Calculated properties

r2SCAN gives orthorhombic BiSm₃O₇ [Amm2, No. 38] (remark: 4f moments left out) a total magnetic moment per formula unit of 0.00 μB.